Pt2SrAs2 [Pbcn], temperature: 600, bands: hse06, carriers: electrons, doping: 19
functional: AMSET without the carriers' screening of phonons (r²SCAN's bands fitted to HSE06's, with spin-orbit coupling)
μn at 600 K from AMSET: 60 cm2/V·s
electron drift mobility along the second-best axis at T = 600 K from AMSET: 55 cm2/V·s
polar optical phonon (POP) fraction of intrinsic electron scattering at 600 K: 97 %
polar optical phonon scattering rate of electrons in the pure crystal at 600 K: 66.4 per ps
μn from AMSET at 600 K and 10¹⁹ electrons/cm³: 53 cm2/V·s
n-type electrical conductivity from AMSET at a carrier density of 10¹⁹ cm⁻³ and T = 600 K: 85 S/cm